DFT results

KScO2 [R-3m, no. 166] | r²SCAN | avg. Bader vol. (K) 16.8 Å3 | avg. Bader vol. (Sc) 8.6 Å3 | avg. Bader vol. (O) 14.6 Å3
Y2CuSb4 [P-4m2, no. 115] | r2SCAN+rVV10 | avg. Bader vol. (Y) 16.4 Å3 | avg. Bader vol. (Cu) 15.6 Å3 | avg. Bader vol. (Sb) 31.6 Å3